DFT results

When ZrPtSiP glass (atomic ratio Zr:Pt:Si:P = 68:5:8:19) is calculated with r²SCAN (remark: a learned potential made the glass; this method failed its lab check), the κ_e + κ_L at 100 K is 1.62 W/(m·K), the κ_e + κ_L at 150 K is 2.29 W/(m·K), the κ_e + κ_L at 200 K is 2.92 W/(m·K), the κ_e + κ_L at 250 K is 3.55 W/(m·K), the κ_e + κ_L at 400 K is 5.42 W/(m·K) and the κ_e + κ_L at 500 K is 6.70 W/(m·K). When ZrIrSiB glass (atomic ratio Zr:Ir:Si:B = 56:14:5:25) is calculated with r²SCAN (remark: a learned potential made the glass; this method failed its lab check), the κ_e + κ_L at 600 K is 7.63 W/(m·K). When ZrCuMoN glass (atomic ratio Zr:Cu:Mo:N = 31:27:26:16) is calculated with r²SCAN (remark: a learned potential made the glass; this method failed its lab check), the κ_e + κ_L at 100 K is 1.80 W/(m·K), the κ_e + κ_L at 150 K is 2.53 W/(m·K), the κ_e + κ_L at 200 K is 3.22 W/(m·K), the κ_e + κ_L at 250 K is 3.89 W/(m·K), the κ_e + κ_L at 400 K is 5.85 W/(m·K) and the κ_e + κ_L at 500 K is 7.17 W/(m·K). We ran r²SCAN on WNiN glass (atomic ratio W:Ni:N = 49:30:21) (remark: a learned potential made the glass; this method failed its lab check) and found that its κ_e + κ_L at 100 K is 1.75 W/(m·K), its κ_e + κ_L at 150 K is 2.46 W/(m·K), its κ_e + κ_L at 200 K is 3.14 W/(m·K), its κ_e + κ_L at 250 K is 3.82 W/(m·K), its κ_e + κ_L at 400 K is 5.87 W/(m·K) and its κ_e + κ_L at 500 K is 7.27 W/(m·K).